Computed values

RbPuS2O8 (No. 13) by r2SCAN → heat of formation -2.17 eV atom⁻¹
Sn2In2Te5 (Cm) by OFR2 (remark: doubtful: it includes the strain energy of another functional's geometry) → heat of formation -0.27 eV atom⁻¹